{"compound": "alpha-BeH2", "space_group": "Ibam", "method": "MS2", "bulk modulus [GPa]": 26}
{"compound": "As2 Pb2 Te5", "space_group": "No. 164", "method": "r2SCAN+rVV10", "volume [Å³/atom]": 31}
{"compound": "HgTe", "space_group": "P3221", "measured": "HgTe (F-43m): refractive index 3.7", "method": "r2SCAN meta-GGA", "refractive indices for light polarised (across c)": 3.627, "refractive indices for light polarised (along c)": 4.178}
{"compound": "Sr5In2Bi6", "space_group": "Pbam", "method": "r2SCAN+rVV10", "mean Bader charge (Sr) [e]": 1.39, "mean Bader charge (In) [e]": 0.19, "mean Bader charge (Bi) [e]": -1.22}